Computed values

formula & symmetry & system & method & remark & surface energy σ [J/m^2] \\
\hline
Y2MnIr3 & P63/mmc & (11-23) surface & DFT (r2SCAN) & - & 1.93 \\
Cu1 Pd3 (0001) & P6$_{3}$/mmc & film thickness 8.9 Å & PBEsol+SOC & - & 1.61 \\
Al1 C1 Y1 (111) & Cmcm & - & r2SCAN+D4 & - & 1.04 \\
La17Sn6ReO36 & P1 & (1-20) surface & DFT (r2SCAN) & perhaps lowered by a distortion & 0.69 \\